Computed values

Formula	Symmetry	System	Functional	Remark	Surface formation energy [J/m2]	experiment
barium nickel germanide (BaNi$_{2}$Ge)	R-3m, rhombohedral	(11-20) surface plane, d$_{slab}$ = 4.1 Å	MACE-MPA-0 (machine-learned potential)	-	0.89	-
Sc4RhCu2Ga	R-3m	(10-10) surface, 5.3 Å film	SG4	doubtful: it includes the strain energy of another functional's geometry	1.69	-
Rb$_{2}$Ta$_{2}$MoTeO$_{12}$	C2, monoclinic	(001) surface plane	DFT-r2SCAN	-	0.79	-
half-Heusler NbRuSb	F-43m	(100) surface	DFT-r2SCAN	-	2.20	-
Nb	Fd-3m, cubic	(111) surface plane, d$_{slab}$ = 11.0 Å	vdW-DF2	doubtful: it includes the strain energy of another functional's geometry	2.04	Nb (Im-3m): mean surface energy 2.1 J/m² (high temperature, near melting point)
hafnium sulfide (HfS)	I4$_{1}$md, tetragonal	(110) surface plane, d$_{slab}$ = 11.9 Å	r²SCAN+SOC	doubtful: it includes the strain energy of another functional's geometry	1.73	-
cesium terbium sulfide (CsTbS$_{2}$)	R-3m, rhombohedral	(10-14) surface plane, outermost layer S, subsurface CsTb	r²SCAN+rVV10	-	0.48	-
Ti$_{2}$BN	Cmcm, orthorhombic	(001) surface plane, d$_{slab}$ = 9.0 Å	PET-MAD-S 1.6 (machine-learned potential)	-	3.24	-